HgGa4As4Se (space group #160), O_As defect, 3a (0, 0, 0.05) by r2SCAN+rVV10 with HSE06 band edges → (+/−) thermodynamic transition level above the valence band edge 0.54 eV, (+/−) thermodynamic transition level below the conduction band edge 0.44 eV
YZnAsO (space group P4/nmm), Al on Zn's site by r2SCAN with HSE06 band edges (remark: further charges may be stable) → (+/−) thermodynamic transition level above the valence band edge 1.69 eV, (+/−) thermodynamic transition level below the conduction band edge 0.10 eV
low quartz (SiO2), Ag_i defect by r2SCAN with HSE06 band edges (remark: further charges may be stable) → (2+/+) thermodynamic transition level above the valence band edge 0.50 eV, (2+/+) thermodynamic transition level below the conduction band edge 7.28 eV, (+/−) thermodynamic transition level above the valence band edge 5.99 eV, (+/−) thermodynamic transition level below the conduction band edge 1.79 eV
Sr3P4 (space group #43), H_i defect by r2SCAN+rVV10 with HSE06 band edges (remark: further charges may be stable) → (+/−) thermodynamic transition level above the valence band edge 0.89 eV, (+/−) thermodynamic transition level below the conduction band edge 0.61 eV
Sc2Mo3O12 (space group #60), Sc_Mo defect, 8d site (0.14, 0.4, 0.38) by r2SCAN with HSE06 band edges → (2+/0) thermodynamic transition level above the valence band edge 2.15 eV, (2+/0) thermodynamic transition level below the conduction band edge 2.99 eV, (0/−) thermodynamic transition level above the valence band edge 2.87 eV, (0/−) thermodynamic transition level below the conduction band edge 2.27 eV
Ge(SeO3)2 (space group #205), Sb_Ge defect by HSE06 (remark: further charges may be stable) → (+/−) thermodynamic transition level above the valence band edge 4.13 eV, (+/−) thermodynamic transition level below the conduction band edge 0.96 eV
InGaZnO4 (space group P2/m), N on O's site next to a vacancy of O, an ordered alloy by PBE0 (remark: the host may rearrange around N_O–v_O(+7); N_O–v_O(+7) may not be converged; N_O–v_O(+6) may not be converged) → (7+/6+) thermodynamic transition level above the valence band edge 0.53 eV
KCa4(BO3)3 (space group #40), V_O defect, Wyckoff 4b, (x, y, z) = (0.25, 0.03, 0.59) by DD-RSH-CAM → (2+/0) thermodynamic transition level above the valence band edge 5.43 eV, (2+/0) thermodynamic transition level below the conduction band edge 3.11 eV, (0/−) thermodynamic transition level above the valence band edge 7.59 eV, (0/−) thermodynamic transition level below the conduction band edge 0.95 eV, (−/2−) thermodynamic transition level above the valence band edge 7.87 eV, (−/2−) thermodynamic transition level below the conduction band edge 0.67 eV
In4Sn3O12 (space group P1), interstitial Sn by r2SCAN with HSE06 band edges (remark: further charges may be stable) → (+/0) thermodynamic transition level above the valence band edge 2.74 eV, (+/0) thermodynamic transition level below the conduction band edge 0.01 eV
MgBeSn2As4 (space group #82), C_As defect by DD-RSH-CAM → (0/−) thermodynamic transition level above the valence band edge 0.04 eV, (0/−) thermodynamic transition level below the conduction band edge 1.30 eV
Sr3GeO (space group #62), As_Ge defect by HSE06 → (+/0) thermodynamic transition level above the valence band edge 0.73 eV, (+/0) thermodynamic transition level below the conduction band edge 0.00 eV
Al2Se3 (space group #9), Ti_Al defect, 4a (0.03, 0.25, 0.5) by HSE06 → (+/0) thermodynamic transition level above the valence band edge 0.73 eV, (+/0) thermodynamic transition level below the conduction band edge 2.24 eV, (0/−) thermodynamic transition level above the valence band edge 2.04 eV, (0/−) thermodynamic transition level below the conduction band edge 0.93 eV
wurtzite ZnTe (space group P63mc), Te on Zn's site by HSE06 → (2+/+) thermodynamic transition level above the valence band edge 0.11 eV, (2+/+) thermodynamic transition level below the conduction band edge 2.24 eV, (+/0) thermodynamic transition level above the valence band edge 0.41 eV, (+/0) thermodynamic transition level below the conduction band edge 1.93 eV, (0/−) thermodynamic transition level above the valence band edge 1.54 eV, (0/−) thermodynamic transition level below the conduction band edge 0.81 eV
2H-WS2, Cl_S–Re_W pair by r²SCAN (remark: at or just beyond a band edge in HSE06) → (2+/+) thermodynamic transition level above the valence band edge -0.20 eV
Cu2MgTiS4 (space group I-42m), Pr dopant on a Cu site by r2SCAN with HSE06 band edges (remark: further charges may be stable; 4f levels left out) → (2+/+) thermodynamic transition level above the valence band edge 1.35 eV, (2+/+) thermodynamic transition level below the conduction band edge 0.59 eV, (+/0) thermodynamic transition level above the valence band edge 1.66 eV, (+/0) thermodynamic transition level below the conduction band edge 0.29 eV
Bi2WO6 (space group #29), H_i defect by DD-RSH-CAM (remark: further charges may be stable) → (+/−) thermodynamic transition level above the valence band edge 3.34 eV, (+/−) thermodynamic transition level below the conduction band edge 0.61 eV